DFT results

Calculations on SrPb2Te3 (C2/m) with HISS yield a volume of the conventional unit cell (Z = 2) of 426.5 Å³ and a volume per atom of 35.54 Å³.
With HSE06+D3, we obtain for Al2GaInS4Se2 (Cm) a volume of the conventional unit cell of 447.7 Å³, a number of formula units Z of 2 and a volume per atom of 22.39 Å³.
With SevenNet-l3i5 (machine-learned potential), we obtain for Al3As2P (C2/m) a volume of the conventional unit cell of 212.2 Å³ and a number of formula units Z of 2.
With SevenNet-l3i5 (machine-learned potential), we obtain for CdS2SeZn2 (Imm2) a volume of the conventional unit cell of 277.6 Å³ and a number of formula units Z of 2.
Calculations on Bi2ClLaO4 (P4/mmm) with HSE06+D3 yield a volume of the conventional unit cell (8 atoms) of 135.8 Å³ and a volume per atom of 16.98 Å³.
With PBEsol, we obtain for matlockite-type BaBrF (P4/nmm) a volume of the conventional unit cell (6 atoms) of 146.5 Å³.
Calculations on copper aluminate (Fd-3m) with AM05 yield a volume of the conventional unit cell of 529.2 Å³ and a number of formula units Z of 8.
Calculations on Heusler GaNi2Ti (Fm-3m) with LDA yield a volume of the conventional unit cell (16 atoms) of 190.7 Å³.
Calculations on the radium niobium vanadium oxide Ra2NbVO6 (I4/mmm) with r2SCAN+U yield a volume of the conventional unit cell of 276.8 Å³, a number of formula units Z of 2 and a volume per atom of 13.84 Å³.
Calculations on the lanthanum lutetium scandium oxide La3LuSc2O9 (P3m1) with SevenNet-0 (machine-learned potential) yield a volume of the conventional unit cell of 212.2 Å³ and a number of formula units Z of 1.
With r2SCAN, we obtain for NbRh (P4/mmm) a volume of the conventional unit cell (Z = 1) of 31.47 Å³.
With LDA, we obtain for BiSb3SeTe5 (Cm) a volume of the conventional unit cell (20 atoms) of 612.1 Å³ and a volume per atom of 30.61 Å³.